Computed values

KLiN2H4S2O6 in P21 by r2SCAN meta-GGA -> refractive index with the optical electric field at polar angle 3° from the z-axis and azimuthal angle 180° from the x-axis 1.495, refractive index n_b (E ∥ b) 1.498, refractive index with the optical electric field at polar angle 87° from the z-axis and azimuthal angle 0° from the x-axis 1.502
AuGaS₂ in Cc, No. 9 by r2SCAN meta-GGA -> refractive index with the optical electric field at polar angle 25° from the z-axis and azimuthal angle 180° from the x-axis 2.549, refractive index n_b (E ∥ b) 2.565, refractive index with the optical electric field at polar angle 65° from the z-axis and azimuthal angle 0° from the x-axis 2.740
BaCa₃N₁₂O₆Si₁₀ in P1, No. 1 by r2SCAN meta-GGA -> refractive index with the optical electric field at polar angle 19° from the z-axis and azimuthal angle −28° from the x-axis 1.892, refractive index with the optical electric field at polar angle 74° from the z-axis and azimuthal angle 119° from the x-axis 1.910, refractive index with the optical electric field at polar angle 80° from the z-axis and azimuthal angle −148° from the x-axis 1.938
As₂Mg in I4₁22, No. 98 by r2SCAN meta-GGA -> n (E ⊥ c) 3.012, n_c 3.140
Cd₂MgTe₃ in Cc, No. 9 by r2SCAN and r2SCAN+rVV10 -> refractive index with the optical electric field at polar angle 84° from the z-axis and azimuthal angle 180° from the x-axis 2.536, refractive index n_b (E ∥ b) 2.536, refractive index with the optical electric field at polar angle 6° from the z-axis and azimuthal angle 0° from the x-axis 2.540
CdMgP₄Sn₂ in I4̄, No. 82 by r2SCAN and r2SCAN+rVV10 -> n (E ⊥ c) 3.012, n_c 3.067
Ba₂H₃NO₆ in P6̄2m, No. 189 by r2SCAN meta-GGA -> n (E ⊥ c) 1.673, n_c 1.626
SnO (tin monoxide) in Pca2₁, No. 29 by r2SCAN and r2SCAN+rVV10 -> refractive index for light polarized along the a axis 2.488, refractive index n_b (E ∥ b) 2.466, n_c 2.504 [experiment: SnO (P4/nmm): refractive index = 2.78 (at 589 nm)]